{"compound": "KTl3Pu2Se6 (potassium thallium plutonium selenide)", "space_group": "C2/m", "method": "r²SCAN+rVV10", "Bader volume averaged over K sites [Å3]": 20.8, "Bader volume averaged over Tl sites [Å3]": 31.2, "Bader volume averaged over Pu sites [Å3]": 20.7, "Bader volume averaged over Se sites [Å3]": 34.2}
{"compound": "V-Mo-Ru compound V6MoRu5", "space_group": "Cmmm", "method": "r2SCAN", "Bader volume averaged over V sites [Å3]": 9.5, "Bader volume averaged over Mo sites [Å3]": 16.3, "Bader volume averaged over Ru sites [Å3]": 17.8}